Simulation summary

KNaUF6 in P-3
functional: r2SCAN+U
energy separation to the next conduction band of the same spin: 0.00 eV
valence band DOS mass: 39 m_e
N_v at 300 K: 6e+21 cm⁻³
spacing between the uppermost valence band and the next one of like spin: 0.11 eV